DFT results

Compound  Symmetry  Case  Method  Remark  Surface energy σ [J m-2]
rock-salt MnN  Fm-3m  (210) surface, ending in MnN over MnN  r2SCAN meta-GGA  -  1.49
As2Rb2Si(110) surface  Ibam, no. 72  -  r2SCAN meta-GGA  -  0.20
Cu37Ga9Si6(01-12) surface  R3m, no. 160  -  r2SCAN meta-GGA  -  1.26
full-Heusler Cu2InMn(111) surface  -  half a layer of Mn termination above Cu  r2SCAN meta-GGA  -  1.49
Mg19N10S2Si(10-11) surface  P63/mmc, no. 194  -  r2SCAN meta-GGA  may be polar  1.40
GaTiTe3Cl  P-3m1  (0001) surface  r²SCAN+D4  -  0.08
sulvanite-type copper vanadium telluride(100) surface  -  -  r2SCAN meta-GGA  may be polar  0.51
Ag3As2K3(0001) surface  R-3m, no. 166  -  r²SCAN+rVV10  -  0.36